Calculated properties

compound  space group  method  result
MgSnN2  I-42d  HSE06 hybrid DFT  unit-cell volume (Z = 4) 221.7 Å³; volume per atom 13.86 Å³
Cd2ZnSeTe2  Imm2  Stillinger-Weber (force field)  cell volume 359.1 Å³; number of atoms in the cell 12; volume per atom 29.93 Å³
SnPbMg2Te4  P2/m, monoclinic  DFT (PBEsol)  volume of the conventional unit cell (Z = 1) 233.2 Å³
Pd7NiFe  Fmm2, orthorhombic  DFT (PBEsol)  unit cell volume (36 atoms) 499.2 Å³; volume per atom 13.87 Å³
zinc-blende copper iodide  -  PET-OMat-S (machine-learned potential)  unit cell volume (Z = 4) 222.7 Å³
FeSc3C4  Immm, orthorhombic  PET-OMat-S (machine-learned potential)  volume of the unit cell 179.2 Å³; number of atoms in the cell 16
ZrHf2S2TeSe3  Cm, monoclinic  rVV10  unit cell volume (18 atoms) 471.7 Å³
strontium nickelate  R-3m, rhombohedral  PET-OMat-S (machine-learned potential)  unit cell volume (hexagonal axes) 178.1 Å³; number of atoms in the cell 15
Rh2SmB2C  I4/mmm, tetragonal  PET-OMat-S (machine-learned potential)  cell volume 151.4 Å³; number of atoms in the cell 12
Pt2Pd2La3Ge4  Immm, orthorhombic  r2SCAN meta-GGA  unit-cell volume 470.6 Å³; number of formula units Z 2
Al2MgSe4  R-3m, rhombohedral  HSE06+D3  cell volume (hexagonal axes, 21 atoms) 481.7 Å³
IrInBa2O6  P-3m1, trigonal  r2SCAN meta-GGA  unit-cell volume 434.4 Å³; number of atoms in the cell 30